Calculated properties

According to r²SCAN+rVV10, BaSrPt in No. 216 has a unit cell volume (Z = 4) of 418.7 Å³ and a volume per atom of 34.89 Å³.